| formula | space group | method | result |
|---|---|---|---|
| IrAgNaF6 | P-31c | HSE | calculated least direct gap 1.75 eV |
| SiAsSe3 | R-3 | HSE | calculated least direct gap 1.91 eV; calculated band gap with spin-orbit coupling 1.75 eV |